Computed values

PBE predicts that trigonal Ga2BAl3N6 (P31m) has a unit-cell volume (Z = 1) of 120.8 Å³.

r²SCAN predicts that tetragonal Zr5MnSb2 (I4/mcm) (remark: doubtful) has a unit-cell volume (32 atoms) of 687.4 Å³.